According to r2SCAN, Sc2PdAl (space group Fm-3m) has a cell volume of 301.3 Å³ and a number of formula units Z of 4.
At the r2SCAN+rVV10 level, orthorhombic PbLuCuTe$_3$ (lead lutetium copper telluride) (space group Cmcm, #63) shows a cell volume of 670.6 Å³ and a number of atoms in the cell of 24.
According to r2SCAN, Sc2RhIr (space group P4/mmm) has a cell volume (Z = 1) of 66.20 Å³.
According to r2SCAN, trigonal KNaPH (space group P3m1, #156) has a cell volume (4 atoms) of 92.25 Å³.
According to r2SCAN+rVV10, tetragonal Li$_4$Ag$_4$Sn intermetallic (space group I4/mmm, #139) has a cell volume (Z = 2) of 300.8 Å³.
At the SevenNet-0 (machine-learned potential) level, trigonal WTaN$_2$ (tungsten tantalum nitride) (space group P-3m1, #164) shows a cell volume of 42.16 Å³, a number of formula units Z of 1 and a volume per atom of 10.54 Å³.
According to PET-OMAD-S (machine-learned potential), rhombohedral In$_2$Ga$_3$As$_2$Sb$_3$ (space group R3m, #160) has a cell volume (hexagonal axes) of 854.3 Å³ and a number of atoms in the cell of 30.
At the r2SCAN level, MgGa2GeN4 (space group I-42m) shows a cell volume of 184.5 Å³, a number of atoms in the cell of 16 and a volume per atom of 11.53 Å³.
According to HSE06, tetragonal SiS$_2$ (space group I-42d, #122) has a cell volume of 5044 Å³, a number of formula units Z of 24 and a volume per atom of 70.05 Å³.
According to SevenNet-0 (machine-learned potential), chalcopyrite ZnSiP$_2$ (space group I-42d, #122) has a cell volume of 309.4 Å³, a number of formula units Z of 4 and a volume per atom of 19.34 Å³.
At the r2SCAN+rVV10 level, orthorhombic Pb$_5$SnSe$_6$ (lead tin selenide) (space group Amm2, #38) shows a cell volume (24 atoms) of 677.0 Å³ and a volume per atom of 28.21 Å³.
At the r2SCAN level, B-type Nd2O3 (space group C2/m) shows a cell volume of 472.8 Å³ and a number of formula units Z of 6.
According to PBE+D3(BJ), 2H-CuInO2 (space group P63/mmc) has a cell volume (8 atoms) of 112.3 Å³.
According to r2SCAN+U, tetragonal Ba$_{24}$RuV$_7$O$_{40}$ (barium ruthenium vanadium oxide) (space group I-4m2, #119) has a cell volume of 2526 Å³, a number of formula units Z of 2 and a volume per atom of 17.54 Å³.
According to HSE06, trigonal Hf$_3$ZrO$_2$Te$_2$ (space group P3m1, #156) has a cell volume of 139.7 Å³ and a number of formula units Z of 1.
According to PBE, monoclinic GaScO$_3$ (gallium scandium oxide) (space group C2/m, #12) has a cell volume of 243.7 Å³ and a number of atoms in the cell of 20.
According to SOGGA, Hf4Si2CN (space group P-3m1) has a cell volume (8 atoms) of 117.6 Å³.
At the r2SCAN level, triclinic W$_2$Ru$_3$Ni intermetallic (space group P1, #1) shows a cell volume (Z = 1) of 83.72 Å³.
According to PBEsol, TaGe2 (space group P6222) has a cell volume (Z = 3) of 142.3 Å³ and a volume per atom of 15.81 Å³.
According to EAM (force field), cubic Co (space group Fm-3m, #225) has a cell volume (4 atoms) of 45.23 Å³.
According to LDA, cubic Zr$_2$NiAg intermetallic (space group Fm-3m, #225) has a cell volume of 276.8 Å³ and a number of formula units Z of 4.
At the RPBE level, B2 CoAl shows a cell volume (2 atoms) of 23.70 Å³.
According to PBE+D3(BJ), hexagonal Ba$_2$H$_3$NO$_6$ (space group P-62m, #189) has a cell volume of 160.6 Å³ and a number of formula units Z of 1.
According to r2SCAN, monoclinic NaAg(NO$_2$)$_2$ (space group Cm, #8) has a cell volume of 218.4 Å³ and a number of atoms in the cell of 16.